We ran r²SCAN+rVV10 on monoclinic SiP$_{2}$O$_{7}$ and found that its unit cell volume is 426.8 Å³ and its number of formula units Z is 4.